Simulation summary

When a (001) slab of niobium silicide NbSi in Cmcm (NbSi-terminated, with NbSi beneath) is calculated with DFT (r2SCAN), the workfunction is 4.35 eV.